Calculated properties

Task: estimate the DFT-r2SCAN result for La$_{2}$MoSiO$_{8}$ in P2$_{1}$/c (absolute temperature 600 K).
Answer: lattice thermal conductivity along the a axis within a single 100 nm grain 1.1 W m-1 K-1, lattice contribution to the thermal conductivity along b within one grain of size 100 nm 1.1 W m-1 K-1 and lattice thermal conductivity along the c axis within a single 100 nm grain 1.3 W m-1 K-1